First-principles data

potassium erbium oxide (KErO2) (No. 166), hydrogen interstitial (H_i), optimal growth conditions for forming the defect
functional: r2SCAN with HSE06 band edges
formation energy at the VBM for charge state +1: -1.34 eV
formation energy at the VBM for charge state -1: 5.96 eV

Pr2MoB2O9 (No. 2), substitutional silicon on the boron site (Si_B), 2i, frac. coords. 0.24 0.75 0.84, growth conditions minimizing the defect's E_form
functional: r2SCAN with HSE06 band edges
formation energy at the VBM for charge state +1: -1.88 eV
formation energy at the VBM for charge state 0: 1.53 eV

MgB2C2 (Cmce), C on B's site, site 8e at 0.25 0.09 0.25, in the growth that favours it most
functional: r2SCAN with HSE06 band edges
formation energy at the VBM for charge state +1: -0.64 eV
formation energy at the VBM for charge state 0: 0.93 eV

strontium beryllium nitride (SrBe2N2) (No. 140), substitutional carbon on the nitrogen site (C_N), optimal growth conditions for forming the defect
functional: r2SCAN with HSE06 band edges
formation energy at the VBM for charge state +1: 0.86 eV
formation energy at the VBM for charge state 0: 1.62 eV
formation energy at the VBM for charge state -1: 3.60 eV

Lu2O2(O2) (No. 12), substitutional nitrogen on the oxygen site (N_O), 4i site at (0.4, 0, 0.55), in equilibrium with the host's decomposition products
functional: r2SCAN with HSE06 band edges
formation energy at the VBM for charge state +1: 2.25 eV
formation energy at the VBM for charge state 0: 4.28 eV
formation energy at the VBM for charge state -1: 6.96 eV

Ag2CdSiSe3S (No. 8), silver monovacancy (V_Ag), optimal growth conditions for forming the defect
functional: r2SCAN+rVV10 with HSE06 band edges
formation energy at the VBM for charge state 0: 0.56 eV
formation energy at the VBM for charge state -1: 0.67 eV

Sr2ScSbO6 (No. 14), substitutional thulium on the strontium site (Tm_Sr), optimal growth conditions for forming the defect
functional: r2SCAN with HSE06 band edges
remark: further charges may be stable
formation energy at the VBM for charge state +1: -2.06 eV
formation energy at the VBM for charge state -1: 7.06 eV

MgZnTeSe (No. 160), substitutional promethium on the zinc site (Pm_Zn), optimal growth conditions for forming the defect
functional: r2SCAN+rVV10 with HSE06 band edges
remark: further charges may be stable
formation energy at the VBM for charge state +1: 0.63 eV
formation energy at the VBM for charge state -1: 4.87 eV
formation energy at the VBM for charge state -2: 7.83 eV
formation energy at the VBM for charge state -3: 10.32 eV

SrGa2Si2O8 (C2/c), interstitial H, in the growth that favours it most
functional: r2SCAN with HSE06 band edges
formation energy at the VBM for charge state +1: -2.46 eV
formation energy at the VBM for charge state -1: 5.54 eV

zinc carbodiimide (ZnCN2) (No. 122), substitutional lithium on the zinc site (Li_Zn), atomic chemical potentials pinned by the products of host decomposition
functional: r2SCAN with HSE06 band edges
remark: further charges may be stable
formation energy at the VBM for charge state +1: 2.71 eV
formation energy at the VBM for charge state 0: 2.08 eV
formation energy at the VBM for charge state -1: 3.17 eV

magnesium aluminium oxide spinel (No. 227), substitutional chlorine on the oxygen site (Cl_O), optimal growth conditions for forming the defect
functional: r2SCAN with HSE06 band edges
remark: further charges may be stable
formation energy at the VBM for charge state +1: -2.18 eV

Sb2TeS2 (No. 160), tellurium monovacancy (V_Te), optimal growth conditions for forming the defect
functional: r2SCAN+rVV10 with HSE06 band edges
remark: further charges may be stable
formation energy at the VBM for charge state +2: -0.64 eV
formation energy at the VBM for charge state +1: 0.24 eV
formation energy at the VBM for charge state 0: 0.76 eV

barium hafnium oxide (Ba3Hf2O7) (No. 139), substitutional potassium on the barium site (K_Ba), 4e site at (0, 0, 0.19), most favorable growth conditions for the defect
functional: r2SCAN with HSE06 band edges
formation energy at the VBM for charge state 0: 1.08 eV
formation energy at the VBM for charge state -1: 1.87 eV

SnS2 (Fd-3m), N on S's site, in the growth that favours it most
functional: r2SCAN with HSE06 band edges
formation energy at the VBM for charge state +3: 0.90 eV
formation energy at the VBM for charge state +2: 1.55 eV
formation energy at the VBM for charge state 0: 3.25 eV
formation energy at the VBM for charge state -1: 4.59 eV

BeCN2 (I-4m2), interstitial H, in the growth that favours it most
functional: r2SCAN with HSE06 band edges
formation energy at the VBM for charge state +1: 0.01 eV
formation energy at the VBM for charge state 0: 1.79 eV
formation energy at the VBM for charge state -1: 4.21 eV

KNa2O(OH) (No. 107), oxygen self-interstitial (O_i), optimal growth conditions for forming the defect
functional: r2SCAN with HSE06 band edges
remark: further charges may be stable
formation energy at the VBM for charge state 0: 0.90 eV
formation energy at the VBM for charge state -2: 6.20 eV